Calculated properties

r²SCAN run on Ca2PtH4 [Pmmn] finished: hole eff. mass (c direction) = 0.83 m₀, hole effective mass along [100] = 1.2 m₀, hole effective mass along the b axis = 8.1 m₀
r²SCAN run on 2H delafossite AgAlO2 finished: valence-band hole effective mass within the ab plane = 2.6 m₀, hole eff. mass (c direction) = 2.6 m₀
r2SCAN+rVV10 run on orthorhombic GdIO4 [Pca21, no. 29] finished: hole eff. mass (c direction) = 1.2 m₀, hole effective mass along [100] = 2.8 m₀
r²SCAN run on NaMoTeO6 [P-31c] finished: valence-band hole effective mass within the ab plane = 1.7 m₀
r2SCAN+rVV10 run on orthorhombic CsP3Rb [Fmmm, no. 69] finished: hole effective mass along the b axis = 0.53 m₀, hole eff. mass (c direction) = 0.99 m₀, hole effective mass along [100] = 1.4 m₀
r²SCAN run on monoclinic AgO7P2Pd [C2, no. 5] finished: hole effective mass along the b axis = 0.93 m₀, hole effective mass at 21° from [101] = 3.9 m₀, hole effective mass at 4° from [10−1] = 24 m₀
r²SCAN run on monoclinic RaCm2F8 [C2/m, no. 12] finished: mh* (3° from a) = 12 m₀
r²SCAN run on rhombohedral Ac3Cs3O8Pu [R-3m, no. 166] finished: valence-band hole effective mass within the ab plane = 3.5 m₀